First-principles data

When BaBiC₂O₆ (C2/c, no. 15) is calculated with r2SCAN, the interband ε2 (3 eV) is 0.24 and the interband ε2 (5 eV) is 1.0. When In₂Pt₂Ba (I4/mmm, no. 139) is calculated with r2SCAN, the interband ε2 (0.5 eV) is 38, the interband ε2 (0.75 eV) is 38, the interband ε2 (1 eV) is 31, the interband ε2 (1.25 eV) is 19, the interband ε2 (1.5 eV) is 15 and the interband ε2 (2 eV) is 8.0. When CoYGe₂ (Cmcm, no. 63) is calculated with r2SCAN, the interband ε2 (3 eV) is 13 and the interband ε2 (5 eV) is 11. When Zn₅Au₄Ag₂ (P2/m, no. 10) is calculated with r2SCAN, the interband ε2 (0.5 eV) is 109, the interband ε2 (0.75 eV) is 82, the interband ε2 (1 eV) is 51, the interband ε2 (1.25 eV) is 33, the interband ε2 (1.5 eV) is 29 and the interband ε2 (2 eV) is 15. We ran r2SCAN on ZnAg₂Sr (Cmcm, no. 63) and found that its interband ε2 (3 eV) is 3.1 and its interband ε2 (5 eV) is 3.0. When Zn₆AuRh₅ (Immm, no. 71) is calculated with r2SCAN, the interband ε2 (3 eV) is 10 and the interband ε2 (5 eV) is 6.3. We ran r²SCAN+rVV10 on Y₈Si₃AsTe₃ (R-3m, no. 166) and found that its interband ε2 (0.5 eV) is 24, its interband ε2 (0.75 eV) is 9.5, its interband ε2 (1 eV) is 8.7, its interband ε2 (1.25 eV) is 9.9, its interband ε2 (1.5 eV) is 12 and its interband ε2 (2 eV) is 12. When GaPd₂Sr₂ (Immm, no. 71) is calculated with r2SCAN, the interband ε2 (3 eV) is 5.9 and the interband ε2 (5 eV) is 4.2. When Zn₃Cu₅ (P4/mmm, no. 123) is calculated with r2SCAN, the interband ε2 (3 eV) is 5.1 and the interband ε2 (5 eV) is 5.9. We ran r2SCAN on BiPdSb (P2₁3, no. 198) and found that its interband ε2 (3 eV) is 14 and its interband ε2 (5 eV) is 4.6. We ran r²SCAN+rVV10 on Bi₄CaSr (Pm, no. 6) and found that its interband ε2 (0.5 eV) is 41, its interband ε2 (0.75 eV) is 32, its interband ε2 (1 eV) is 30, its interband ε2 (1.25 eV) is 23, its interband ε2 (1.5 eV) is 20 and its interband ε2 (2 eV) is 15. We ran r2SCAN on La2Rh2Ga3 (C2/m) and found that its interband ε2 (3 eV) is 14 and its interband ε2 (5 eV) is 7.9. We ran r2SCAN on In₅MgSc₄ (P4/mmm, no. 123) and found that its interband ε2 (0.5 eV) is 54, its interband ε2 (0.75 eV) is 47, its interband ε2 (1 eV) is 25, its interband ε2 (1.25 eV) is 22, its interband ε2 (1.5 eV) is 19 and its interband ε2 (2 eV) is 21. We ran r2SCAN on Zr2FeIn (P4/mmm) and found that its interband ε2 (3 eV) is 18 and its interband ε2 (5 eV) is 11. We ran r2SCAN on RhWV₆ (Cmmm, no. 65) and found that its interband ε2 (0.5 eV) is 94, its interband ε2 (0.75 eV) is 71, its interband ε2 (1 eV) is 59, its interband ε2 (1.25 eV) is 49, its interband ε2 (1.5 eV) is 40 and its interband ε2 (2 eV) is 28. We ran r2SCAN on CuRhSi (P4/nmm, no. 129) and found that its interband ε2 (3 eV) is 16 and its interband ε2 (5 eV) is 6.9. We ran r2SCAN on Ga₅Au₂Sr (Immm, no. 71) and found that its interband ε2 (0.5 eV) is 80, its interband ε2 (0.75 eV) is 60, its interband ε2 (1 eV) is 44, its interband ε2 (1.25 eV) is 37, its interband ε2 (1.5 eV) is 40 and its interband ε2 (2 eV) is 26. When Ni₂La (I4₁/amd, no. 141) is calculated with r2SCAN, the interband ε2 (0.5 eV) is 40, the interband ε2 (0.75 eV) is 35, the interband ε2 (1 eV) is 31, the interband ε2 (1.25 eV) is 31, the interband ε2 (1.5 eV) is 27 and the interband ε2 (2 eV) is 29. When Pt4Cu5Al (P-1) is calculated with r2SCAN, the interband ε2 (0.5 eV) is 52, the interband ε2 (0.75 eV) is 29, the interband ε2 (1 eV) is 24, the interband ε2 (1.25 eV) is 22, the interband ε2 (1.5 eV) is 22 and the interband ε2 (2 eV) is 20. We ran r2SCAN on MgAg4Sn (C2/m) and found that its interband ε2 (3 eV) is 7.0 and its interband ε2 (5 eV) is 3.7. When AlTi₄Ge₆Si (I-4m2, no. 119) is calculated with r2SCAN, the interband ε2 (3 eV) is 21 and the interband ε2 (5 eV) is 16. We ran r2SCAN on BiCoSc (F-43m, no. 216) and found that its interband ε2 (3 eV) is 15 and its interband ε2 (5 eV) is 13. When Au₄AgPt (Cmc2₁, no. 36) is calculated with r2SCAN, the interband ε2 (0.5 eV) is 72, the interband ε2 (0.75 eV) is 26, the interband ε2 (1 eV) is 18, the interband ε2 (1.25 eV) is 21, the interband ε2 (1.5 eV) is 17 and the interband ε2 (2 eV) is 13. When Sn₂CaTe₄ (Cmcm, no. 63) is calculated with r²SCAN+rVV10, the interband ε2 (0.5 eV) is 27, the interband ε2 (0.75 eV) is 47, the interband ε2 (1 eV) is 25, the interband ε2 (1.25 eV) is 14, the interband ε2 (1.5 eV) is 16 and the interband ε2 (2 eV) is 17.